Within PBEsol+DMFT, Pd10TaV [C2/m] is found to have a linear specific heat coefficient γ of 55.70 mJ/(mol K²).

Within DFT (r2SCAN), HfN4Y3 [Cmmm] is found to have a lattice vibrational entropy at 50 K of 8.0 J/(mol K), a lattice vibrational entropy at 100 K of 37.6 J/(mol K), a lattice vibrational entropy at 200 K of 107.2 J/(mol K), a lattice vibrational entropy at 298 K of 166.4 J/(mol K), a lattice vibrational entropy at 600 K of 290.4 J/(mol K) and a lattice vibrational entropy at 1000 K of 388.8 J/(mol K).

Within r²SCAN+rVV10, Am2CeP3 [Immm] is found to have an energy above the hull (EAH) of 0.0 meV atom⁻¹, a cohesive energy (E_coh) of 4.87 eV/atom, a DOS at the Fermi level of 1.02 per eV per atom, a band-structure Sommerfeld coefficient γ_band of 14.40 mJ/(mol K²), a D_calc of 8.26 g/cm3 and a formation energy per atom including spin-orbit coupling of -1.547 eV/atom.

Within r²SCAN+rVV10, Ca2GaBi2 [Cmc21] is found to have an energy above the hull (EAH) of 89 meV atom⁻¹, a cohesive energy (E_coh) of 3.20 eV/atom, a DOS at the Fermi level of 0.14 per eV per atom, a band-structure Sommerfeld coefficient γ_band of 1.65 mJ/(mol K²), a D_calc of 6.34 g/cm3 and a formation energy per atom including spin-orbit coupling of -0.667 eV/atom.

C15 CaNi2 was studied in DFT (r2SCAN), where its lattice vibrational entropy at 50 K equals 6.0 J/(mol K), its lattice vibrational entropy at 100 K equals 27.9 J/(mol K), its lattice vibrational entropy at 200 K equals 67.5 J/(mol K), its lattice vibrational entropy at 298 K equals 94.8 J/(mol K), its lattice vibrational entropy at 600 K equals 145.5 J/(mol K) and its lattice vibrational entropy at 1000 K equals 183.3 J/(mol K).

zircon scandium orthovanadate (ScVO4) was studied in DFT-PBEsol, where its orientation-averaged linear thermal expansion coefficient α_L(300 K) equals 5.461 ppm/K, its heat-capacity-weighted average of the mode Grüneisen parameters at 300 K equals 1.001, its Cp (300 K) equals 111.06 J/(mol K) and its S_298.15 equals 110.82 J/(mol K). Experiment gives it a linear thermal expansion coefficient of 12.95 10⁻⁶/K (zircon, along c, 293 to 1473 K, high-temperature XRD).

ordered Sn0.25Ge0.25Si0.5O2 [Cmmm] was studied in DFT (r2SCAN), where its lowest optical-branch frequency at the BZ center (negative for an imaginary mode) equals 170.7 cm-1, its orientation-averaged linear thermal expansion coefficient α_L(300 K) equals 4.366 ppm/K, its heat-capacity-weighted average of the mode Grüneisen parameters at 300 K equals 1.200, its Cp (300 K) equals 48.33 J/(mol K) and its S_298.15 equals 35.46 J/(mol K).

tetragonal Nb3Si was studied in PBEsol with the coupling to phonons, where its Sommerfeld coefficient equals 7.40 mJ/(mol K²). Measurements on Nb3Si (A15, Pm-3n) find a Sommerfeld coefficient of 24 mJ/(mol K²).